DFT results

compound  symmetry  system  theory  remark  surface energy [J/m2]
(023)-oriented Nb2TaN5 surface  Cmcm  -  DFT-r2SCAN  -  1.16
(10-10)-oriented In3CuPd2La3 surface  P-62m  outermost layer La, subsurface Pd  DFT-r2SCAN  -  1.13
(11-20)-oriented CuCo3 surface  R-3m  d_slab = 3.7 Å  DFT-r2SCAN  -  2.40
(101)-oriented Al5Sc4Mg surface  P4/mmm  d_slab = 6.2 Å  DFT-r2SCAN  -  1.43
(10-11)-oriented CrIO6Se surface  P3  -  r2SCAN+U  may be polar  0.70
(010)-oriented Zn3Mg2SSe4 surface  Imm2  d_slab = 8.1 Å  DFT-HSE06  -  0.43
HgAl2SiSb4  I-4  (121) surface  DFT-r2SCAN  -  0.53
(011)-oriented monophosphate tungsten bronze W4O14P surface  -  outermost layer 2 O, subsurface 2 O and W2O2  DFT-r2SCAN  -  1.75
(010)-oriented Sn2H3CPO3Cl2 surface  P-1  outermost layer H, subsurface H, HC and SnPOCl  r2SCAN+rVV10  -  0.14
Fe5Ge2  C2/m  (31-1) surface  r2SCAN+rVV10  -  1.87
WRu3CoSi5  P4mm  (110) surface, 8.2 Å film  HISS  doubtful: it includes the strain energy of another functional's geometry  1.59
(001)-oriented ZnNi3La3 surface  Cmcm  spin-paired calculation  DFT-r2SCAN  -  0.83
Li7CaBi  P3m1  (20-23) surface  r2SCAN+rVV10  -  0.53
(100)-oriented Zn9Rb4Sb14 surface  P23  -  DFT-r2SCAN  -  0.30
(131)-oriented Pd5Te6 surface  C2/m  -  DFT-r2SCAN  -  0.34
Ga8O5(BO4)(BO3)3  Cm  (10-1) surface  DFT-r2SCAN  -  1.01
(001)-oriented V2Ti2C3 surface  C2/m  d_slab = 14.8 Å  DFT-r2SCAN  doubtful: it includes the strain energy of another functional's geometry  2.43
Y7ScV8O32  I-4  (101) surface  DFT-r2SCAN  -  1.09
HfNb6Mo2  C2/m  (201) surface  DFT-r2SCAN  -  2.51
(10-11)-oriented MgScCCl surface  P63mc  -  DFT-r2SCAN  may be polar  1.26
CsNb(PO4)2  C2/m  (001) surface, ending in half a plane of Cs over O  DFT-r2SCAN  -  0.25
(10-10)-oriented GaMoTa9Mg surface  P3c1  -  DFT-r2SCAN  -  2.18
(120)-oriented PtTl2Se2 surface  Pbam  -  r2SCAN+rVV10  -  0.51
(100)-oriented KSm(SO4)2·H2O surface  P21/c  outermost layer O (out of OH), subsurface O (out of SO), S (out of SO), O, H (out of OH) and O  DFT-r2SCAN  -  0.53